YFe2NiGa4 [R-3m, rhombohedral]
functional: r2SCAN
remark: doubtful: two programs disagree under PBEsol
unit-cell edge length c: 26.29 Å

In4NPAs2 [P3m1, trigonal], biaxial ε∥ = +1.5%, (10-10) plane
functional: r2SCAN
unit-cell edge length c: 13.67 Å
crystal density: 5.482 g/cm^3
nearest-neighbor distance averaged over all atoms: 2.443 Å
d_min(In–first shell): 2.176 Å
distance from indium to the furthest atom in its first coordination sphere: 2.677 Å
ε⊥ (normal to the (10-10) plane): -1.320 %

WRu4Al3 [I4/mmm, tetragonal], -1.5% uniaxial strain parallel to [100]
functional: r2SCAN
unit-cell edge length c: 12.09 Å
crystal density: 10.23 g/cm^3
nearest-neighbor distance averaged over all atoms: 2.579 Å
d_min(W–first shell): 2.591 Å
distance from tungsten to the furthest atom in its first coordination sphere: 2.623 Å
mean ε_trans: 0.422 %

Cs2Sr2PBi [P4mm, tetragonal], biaxial ε∥ = +1.5%, (100) plane
functional: r2SCAN
unit-cell edge length c: 8.785 Å
crystal density: 4.127 g/cm^3
nearest-neighbor distance averaged over all atoms: 3.397 Å
d_min(Cs–first shell): 3.790 Å
distance from cesium to the furthest atom in its first coordination sphere: 4.862 Å
ε⊥ (normal to the (100) plane): -0.668 %